{"formula": "hexagonal Ni6BAs2", "sg": "P-62m, hexagonal", "xc": "r2SCAN", "cell volume (Z = 1) [Å³]": 97.56, "volume per atom [Å³]": 10.84}
{"formula": "hexagonal MoB3As5", "sg": "P63mc, hexagonal", "xc": "r2SCAN", "unit-cell volume [Å³]": 277.4, "number of formula units Z": 2}